First-principles data

HfPd5Ag2 (space group I4/mmm) was studied in DFT (r2SCAN), where its Fermi-level DOS including spin-orbit effects equals 0.32 per eV per atom.
Ca₃WO₆ (010) covered by YRh₂ (100) was studied in r²SCAN+rVV10 (remark: this method failed a lab check: work of separation), where its interfacial work of separation equals 1.89 J/m2.
C₁₀H₁₄MnN₄O₈ (space group P1̄, #2) was studied in r²SCAN+rVV10, where its elastic constant C11 equals 28.4 GPa, its elastic constant C12 equals 15.5 GPa, its elastic constant C13 equals 16.9 GPa, its elastic constant C22 equals 21.0 GPa, its elastic constant C23 equals 21.3 GPa and its elastic constant C33 equals 57.9 GPa.
Ga₄InP₂Sb₃ (space group R3m, #160) (at 4 GPa) was studied in DFT (PBEsol), where its min. optical phonon freq. at Γ (imag. as negative) equals 30.32 cm-1.
GeSb₃ (space group R3̄m, #166) was studied in optB88-vdW, where its min. optical phonon freq. at Γ (imag. as negative) equals 43.02 cm-1.
Cu₅Ge₂Te₇ (space group C2, #5) was studied in r²SCAN+rVV10, where its Fermi-level DOS including spin-orbit effects equals 0.27 per eV per atom.
Within PET-MAD-S 1.6 (machine-learned potential), ordered GaP₀.₆As₀.₄ (space group R3m, #160) is found to have a min. optical phonon freq. at Γ (imag. as negative) of 48.07 cm-1, an average lattice thermal conductivity at 300 K of 34.02 W/(m K), a lattice thermal conductivity perpendicular to the c axis at 300 K of 37.68 W/(m K) and a mean phonon thermal conductivity κ_ph at 300 K, excluding phonon-isotope scattering of 34.94 W/(m K).
Within hybrid DFT (HSE06), CsGeKSe₃ (space group C2/m, #12) is found to have a computed direct gap E_g^dir of 2.53 eV and a computed band gap with SOC of 2.38 eV.
Within r²SCAN + spin-orbit coupling, holes in the valence band of P₃Tc (space group Pnma, #62) (remark: The undoped crystal's own electrons and holes change the coefficient by 10 μV/K or more up to 10¹⁹ per cm³ at 600 K and up to 10²⁰ at 900 K, and the second set's often at heavier doping and lower temperature too. Those values, of which some even have their sign reversed, hang on the gap, and on giving electrons and holes the same relaxation time. r2SCAN usually makes a gap too narrow. HSE06 gives these bands a gap of 0.90 eV) is found to have a maximum S²σ/τ at 300 K of 7.3 ×10¹⁰ W/(m K² s), a maximum S²σ/τ at 600 K of 20 ×10¹⁰ W/(m K² s) and a maximum S²σ/τ at 900 K of 35 ×10¹⁰ W/(m K² s).
Within DFT (r2SCAN), Se₂SrTl₂ (space group R3̄m, #166) is found to have a calculated density of 6.67 g cm⁻³, a formation energy ΔE_cp relative to the most competing phases of 2 meV/atom and a cohesive energy per atom of 3.42 eV per atom.
FeGeMn (space group Pnma, #62) was studied in DFT (r2SCAN), where its rigidity modulus equals 47.5 GPa, its modulus of elasticity in tension equals 125 GPa, its Poisson's ratio (μ) equals 0.31, its calculated density equals 7.85 g cm⁻³, its bulk modulus under hydrostatic loading equals 106 GPa and its universal elastic anisotropy (A_U) equals 2.3.
Al₂GaN₄Sc (space group Cmmm, #65) was studied in DFT (PBEsol), where its static dielectric constant ε_0 equals 34.
Taᵢ diffusion in monoclinic HfO₂ (2+ charge state, unpaired electrons: 1) was studied in hybrid DFT (HSE06), where its E_mig along [1 0 1] equals 2.72 eV.
Co₅Mn₃Pt₂ (space group P3m1, #156) was studied in PBEsol+DMFT, where its maximum long-time d-shell magnetic moment in the paramagnetic phase equals 1.790 Bohr magnetons, its largest equal-time local magnetic moment of any d shell equals 2.681 Bohr magnetons and its quasiparticle mass enhancement factor m*/m_b equals 2.305.
Mo2Te3Se (space group Pm) was studied in r²SCAN+rVV10, where its electrostatic potential step across the monolayer equals 0.42 eV, its single-layer thickness (outermost atoms, center to center) equals 3.90 angstrom, its monolayer strain on release from the crystal equals -0.3 %, its d_interlayer (bulk) equals 7.03 angstrom and its closest interlayer contact distance equals 3.76 angstrom.
NbPt (space group P4/mmm, #123) was studied in DFT (r2SCAN), where its in-plane ρλ product equals 8.122 10⁻¹⁶ Ω m² and its c-axis resistivity–mean free path product equals 9.221 10⁻¹⁶ Ω m².
(001)-oriented IrSi contact on (111)-oriented silicon, with phosphorus substituted for silicon at the interface (1.3×10¹⁴ per cm²) was studied in hybrid DFT (HSE06) (remark: the contact is strongly strained; an idealized interface; the same calculation in r2SCAN failed its lab check), where its energy change on moving the impurity from the main interface site to a substitutional site in the silicon interior equals 0.86 eV, its substitutional impurity energy in the third atomic plane of silicon, referenced to the principal interface site equals 0.39 eV, its energy with respect to the main interfacial site when replacing Si in the first atomic layer of silicon equals 0.00 eV and its E_rel (Si site, IrSi interior, main interface site = 0) equals 0.65 eV.
FeGe₃Pt₄Sr₂ (space group P4̄m2, #115) was studied in DFT (r2SCAN), where its atomic volume equals 19 A^3/atom.
O₁₂Pb₃Sn₅ (space group P1, #1) was studied in DFT (LDA), where its electron effective mass equals 1.16 m0.
SmBS3 (space group Pna21) was studied in hybrid DFT (HSE06) (remark: 4f levels left out), where its computed direct gap E_g^dir equals 3.39 eV.
Within DFT (r2SCAN), Ca₃Fe₂N₄ (space group Imm2, #44) (at 600 K) is found to have a third-order force as a percentage of the second-order force for classical thermal displacements of 23, a percent of heat-carrying phonon scattering due to four-phonon processes of 22 and an off-diagonal contribution to lattice thermal conductivity in percent of 21.
Within Boltzmann equation in r²SCAN+rVV10, CuInMgTe₃ (space group Cm, #8) is found to have a ratio of coherence conductivity κ_c to total lattice thermal conductivity κ_L at 300 K (BTE with the r2SCAN functional) of 0.69 %, a lattice thermal conductivity anisotropy κ_max/κ_min at 300 K (dispersion-corrected r2SCAN) of 1.31, a vdW-corrected r2SCAN phonon thermal conductivity κ_ph in the direction of poorest heat conduction at 300 K of 5.50 W/(m K), a r2SCAN+vdW average phonon linewidth-to-frequency ratio at 300 K of 1.4 % and a r2SCAN BTE lattice thermal conductivity at 300 K, averaged over x, y and z of 6.19 W/(m K).
Within r²SCAN + spin-orbit coupling, BaNiP₂Ru (space group I4̄m2, #119) is found to have a P orbital magnetic moment (spin quantization axis along c) of 0.002 Bohr magnetons, a Ni orbital magnetic moment (spin quantization axis along a) of 0.004 Bohr magnetons, a Ru orbital magnetic moment (spin quantization axis along a) of -0.002 Bohr magnetons and a P orbital magnetic moment (spin quantization axis along a) of 0.000 Bohr magnetons.
GeLaNi (1 0 0) (space group P4/nmm, #129) (4.2 Å film) was studied in DFT (r2SCAN), where its surface energy σ equals 1.1 J/m2.
GeIn₂S₆Si (space group Cm, #8) was studied in rVV10, where its VRH shear modulus G equals 14.69 GPa, its polycrystalline Young's modulus (Hill) equals 38.51 GPa, its max. Γ phonon freq. (computed cell) equals 528.7 cm-1, its InGeS₃–InSiS₃ mixing energy (C2/m endmembers as reference) equals 3.228 meV/atom and its VRH Poisson's ratio equals 0.311.
GeLiN (space group P6₃mc, #186) was studied in r²SCAN+rVV10, where its nearest-neighbour Ge–N distance equals 1.98 angstrom and its nearest-neighbour Li–N distance equals 2.16 angstrom.
Hf6BSb2 (space group P-62m) was studied in DFT (r2SCAN), where its mean Bader atomic volume of hafnium equals 17.3 Å³, its mean Bader atomic volume of boron equals 16.3 Å³ and its mean Bader atomic volume of antimony equals 28.6 Å³.
Within r²SCAN+rVV10, BaInLiMgTe₃ (space group R3m, #160) is found to have a calculated density of 4.66 g cm⁻³, a formation energy ΔE_cp relative to the most competing phases of 76 meV/atom and a cohesive energy per atom of 3.40 eV per atom.
Within DFT (r2SCAN), Ba₃Nb₂O₉Zn (space group P3̄m1, #164) (at 300 K) is found to have a wavenumber below which vibrational modes carry 50% of the heat current of 73 cm-1 and a wavenumber below which vibrational modes carry 90% of the heat current of 301 cm-1.
Within hybrid DFT (HSE06), F₆Sr₂Zn (space group Cmce, #64) is found to have an electronic part of the relative permittivity (ε_el) of 2.23, a refraction index of 1.49, a n_max − n_min of 0.021, a normal-incidence reflectivity from ε_∞ of 0.039 and an electronic polarizability α_e of 8.73 Å³ per formula unit.
C₁₆H₁₆BLiO₂₀ (space group I4̄, #82) was studied in r²SCAN+rVV10 shifted to the HSE06 gap, where its ordinary-ray index of refraction at a wavelength of 589 nm equals 1.52 and its refractive index for 589 nm light polarised parallel to the c-axis equals 1.60.
C₁₁H₁₂F₆ (space group P1̄, #2) was studied in r²SCAN+rVV10, where its m*_DOS (electrons) equals 12 m0, its conduction-band effective DOS at 300 K equals 1.1e+21 per cm³, its CB1–CB2 separation equals 0.05 eV, its effective mass (holes) equals 16 m0, its m_h* (DOS) equals 9.5 m0 and its valence-band effective DOS at 300 K equals 7.4e+20 per cm³.